Calculated properties

[r2SCAN+rVV10] Sc2BrCl3 (space group C2/m): monolayer total magnetic moment = 0.00 μB per formula unit, monolayer thickness between outermost atomic centers = 3.51 Å, strain ε of the layer when freed from the bulk = 0.0 %, interlayer spacing in the crystal = 6.34 Å, nearest atom-pair distance across the interlayer gap = 3.51 Å
[r2SCAN+D3(BJ)] CeH2P2O6 (space group P-3m1, trigonal), isolated sheet, 2 layers thick (remark: doubtful): mean interlayer distance = 5.352 Å
[r²SCAN] Sc6P2N (space group P2_1/c, monoclinic): mean Bader charge on scandium atoms = 1.11 e, mean Bader charge on phosphorus atoms = -2.33 e, mean Bader charge on nitrogen atoms = -2.02 e
[HSE] ordered RbIn0.5Ga0.5F3 (space group R-3, rhombohedral): calculated lowest direct bandgap = 4.91 eV, calculated fundamental gap including spin–orbit effects = 4.57 eV
[r²SCAN] AgNi2Se3 (space group P-3m1): imaginary dielectric function ε_2 (interband only) at 0.5 eV = 32, imaginary dielectric function ε_2 (interband only) at 0.75 eV = 22, imaginary dielectric function ε_2 (interband only) at 1 eV = 19, imaginary dielectric function ε_2 (interband only) at 1.25 eV = 23, imaginary dielectric function ε_2 (interband only) at 1.5 eV = 23, imaginary dielectric function ε_2 (interband only) at 2 eV = 21
[r²SCAN] BaCu2In3 (space group P6/mmm): abs(C_Q) for Cu = 3.58 MHz, highest pure quadrupole resonance frequency of copper = 1.79 MHz, indium electric field gradient (V_zz) = -6.69 ×10²¹ V/m², EFG asymmetry (In) = 0.26, abs(C_Q) for In = 125 MHz, highest pure quadrupole resonance frequency of indium = 20.7 MHz
[r2SCAN shifted to the HSE06 gap] AgHgPO4 (space group Fdd2, orthorhombic): n_a(589 nm) = 2.05, refractive index at 589 nm for light polarized along b = 2.05, c-axis refractive index at 589 nm = 1.98
[MACE-MPA-0 (machine-learned potential)] Y2CuAl3 (space group Cm, monoclinic), (010) surface plane, 4.4 Å slab: γ_surf = 1.2 J/m²